First-principles data

With r2SCAN, we obtain for SrCuInP2 (C2/m) a conventional cell volume of 484.6 Å³ and a number of formula units Z of 4.
With PBEsol, we obtain for Al1 Ge1 Zn1 (#99) a conventional cell volume (Z = 1) of 52.25 Å³ and a volume per atom of 17.42 Å³.
With PET-OMat-S (machine-learned potential), we obtain for Al1 As2 Ga3 N2 (#156) a conventional cell volume of 135.4 Å³ and a number of formula units Z of 1.
Calculations on Li6Hf2TiN6 (P-31m) with r2SCAN yield a conventional cell volume (15 atoms) of 142.7 Å³.
With r²SCAN+rVV10, we obtain for Hf2 O7 Sr3 (#68) a conventional cell volume of 692.2 Å³ and a number of formula units Z of 4.
Calculations on Al6 Re1 (#63) with PBE yield a conventional cell volume of 458.4 Å³ and a number of atoms in the cell of 28.
With r²SCAN+rVV10, we obtain for Co1 Ge1 La2 (#160) a conventional cell volume (hexagonal axes, Z = 3) of 342.1 Å³.
With HSE06, we obtain for Hf2 In3 Os1 (#194) a conventional cell volume (12 atoms) of 238.1 Å³ and a volume per atom of 19.84 Å³.
With HSE06, we obtain for Cu2 Ni3 Y1 (#191) a conventional cell volume (6 atoms) of 83.18 Å³.
With r2SCAN, we obtain for magnesium scandium selenide spinel a conventional cell volume of 1396 Å³, a number of formula units Z of 8 and a volume per atom of 24.92 Å³.
Calculations on Al1 Ga2 Ir3 (#123) with SevenNet-0 (machine-learned potential) yield a conventional cell volume (6 atoms) of 85.10 Å³.
Calculations on Al1 Fe1 Na2 O4 (#10) with PBEsol yield a conventional cell volume (8 atoms) of 80.12 Å³ and a volume per atom of 10.02 Å³.
With r²SCAN+rVV10, we obtain for Sn3NO4F3 (R3) a conventional cell volume (hexagonal axes, 33 atoms) of 546.1 Å³.
With PBE, we obtain for SnGe (P2) a conventional cell volume of 294.1 Å³ and a number of formula units Z of 6.
Calculations on F3 Li2 Rb1 (#139) with r2SCAN yield a conventional cell volume (Z = 2) of 145.5 Å³ and a volume per atom of 12.12 Å³.
Calculations on Ag1 Nb2 (#129) with r2SCAN yield a conventional cell volume of 106.8 Å³ and a number of formula units Z of 2.
Calculations on Cl6 In1 Np1 Sn1 (#163) with r²SCAN+U yield a conventional cell volume (18 atoms) of 616.0 Å³ and a volume per atom of 34.22 Å³.
With r2SCAN, we obtain for Ag2SbS3 (Immm) a conventional cell volume of 239.0 Å³ and a number of atoms in the cell of 12.
With r²SCAN+rVV10, we obtain for Cs2LiScCl6 (P-3m1) a conventional cell volume (10 atoms) of 273.7 Å³.
Calculations on F1 Li1 Se1 Sr1 (#129) with HSE06 yield a conventional cell volume of 152.9 Å³ and a number of formula units Z of 2.
With optB88-vdW, we obtain for ReSSe (P-6m2) a conventional cell volume (Z = 2) of 118.1 Å³ and a volume per atom of 19.68 Å³.
Calculations on Au4 B1 Si1 (#12) with PBEsol yield a conventional cell volume (12 atoms) of 197.3 Å³ and a volume per atom of 16.44 Å³.
Calculations on Al4 Ni1 Ru3 (#123) with LDA yield a conventional cell volume (Z = 2) of 200.6 Å³.
Calculations on Sr3Ga4 (Immm) with r2SCAN yield a conventional cell volume of 403.5 Å³, a number of atoms in the cell of 14 and a volume per atom of 28.82 Å³.
With rSCAN, we obtain for Hf2 O6 Ti1 (#71) a conventional cell volume (Z = 2) of 182.6 Å³.
With SevenNet-0 (machine-learned potential), we obtain for ZrTa3O6 (R-3) a conventional cell volume (hexagonal axes) of 856.6 Å³, a number of formula units Z of 6 and a volume per atom of 14.28 Å³.
With LDA, we obtain for C$_{24}$H$_{14}$N$_{2}$O$_{2}$Se$_{2}$ (#14) a conventional cell volume (Z = 2) of 846.7 Å³.
Calculations on As1 B1 Ga1 N1 (#26) with r2SCAN yield a conventional cell volume (8 atoms) of 101.6 Å³ and a volume per atom of 12.70 Å³.
With r²SCAN+rVV10, we obtain for Ag1 As1 Se3 (#4) a conventional cell volume (Z = 2) of 247.2 Å³.
Calculations on Cu2 Pt6 Zn1 (#69) with PET-OMat-S (machine-learned potential) yield a conventional cell volume (36 atoms) of 524.6 Å³.
With PET-OMat-S+D3(BJ) (machine-learned potential), we obtain for orthorhombic calcium stannate a conventional cell volume of 251.8 Å³ and a number of atoms in the cell of 20.
Calculations on Ni2As (P4/nmm) with PBEsol yield a conventional cell volume (6 atoms) of 73.07 Å³.